Simulation summary

When Ga2SnTe in I-42d is calculated with LDA, the volume of the conventional unit cell (Z = 4) is 457.4 Å³. When Ba3S7Zr2 in C2/m is calculated with r2SCAN+rVV10, the volume of the conventional unit cell (48 atoms) is 1273 Å³. When BeTe in P4/nmm is calculated with HSE06+D3, the volume of the conventional unit cell (4 atoms) is 86.72 Å³. When orthorhombic InLaO3 in Pnma is calculated with PBE0, the volume of the conventional unit cell (20 atoms) is 279.8 Å³. We ran r2SCAN+D4 on Ge3Mo5 in P63/mcm and found that its volume of the conventional unit cell (Z = 2) is 241.8 Å³ and its volume per atom is 15.11 Å³. We ran rVV10 on Mo3S2Se2Te2 in P3m1 and found that its volume of the conventional unit cell is 197.2 Å³ and its number of atoms in the cell is 9. We ran PBE on Fe5Ga3Al2 in C2/m and found that its volume of the conventional unit cell is 253.4 Å³, its number of atoms in the cell is 20 and its volume per atom is 12.67 Å³. We ran PET-OMat-S+D3(BJ) (machine-learned potential) on Cl8HfV in P2 and found that its volume of the conventional unit cell is 257.6 Å³ and its number of formula units Z is 1. When L10 MnPd in P4/mmm is calculated with MACE-MPA-0 (machine-learned potential) (remark: not the ground state; doubtful: it relaxed to a cell whose proportions differ from the given one's by over 8%), the volume of the conventional unit cell (2 atoms) is 30.39 Å³. When H6NiY in R-3m is calculated with r²SCAN, the volume of the conventional unit cell (hexagonal axes, 24 atoms) is 186.5 Å³ and the volume per atom is 7.770 Å³. When W2Mo2Se7Te in Cm is calculated with r2SCAN+rVV10, the volume of the conventional unit cell (24 atoms) is 511.7 Å³ and the volume per atom is 21.32 Å³. When CoRuSi4 in P4/mmm is calculated with r²SCAN, the volume of the conventional unit cell (Z = 1) is 81.59 Å³. When AgLiMg2 in Fm-3m is calculated with PET-MAD-S 1.6 (machine-learned potential), the volume of the conventional unit cell is 289.8 Å³ and the number of atoms in the cell is 16. We ran LDA on Zr3Te2S in R32 and found that its volume of the conventional unit cell (hexagonal axes) is 379.9 Å³ and its number of formula units Z is 3. When CaSbSc in I4/mmm is calculated with LDA, the volume of the conventional unit cell is 306.6 Å³, the number of formula units Z is 4 and the volume per atom is 25.55 Å³. When AlHSiSr in P3m1 is calculated with PET-OMAD-S (machine-learned potential), the volume of the conventional unit cell (4 atoms) is 73.48 Å³.